Calculated properties

compound; space group; functional; energy above hull [meV/atom]; cohesive energy [eV/atom]; density [g/cm³]; formation energy with spin-orbit coupling [eV/atom]
Rb2Ag2NpSe4; C2/m; r2SCAN+rVV10; 0.0; 3.81; 6.25; -1.172